Q: What does r2SCAN give for SrAl2O4 in C2 (remark: signs depend on the cell's orientation)?
A: The Pockels coefficient (r52) is 0.41 pm/V and the Pockels coefficient (r61) is 0.17 pm/V.

Q: What does r2SCAN give for orthorhombic N$_{3}$WY in Ama2 (remark: signs depend on the cell's orientation)?
A: The Pockels coefficient (r23) is -3.14 pm/V, the Pockels coefficient (r42) is -0.92 pm/V, the Pockels coefficient (r33) is 0.57 pm/V, the Pockels coefficient (r51) is -0.48 pm/V and the Pockels coefficient (r13) is -0.04 pm/V.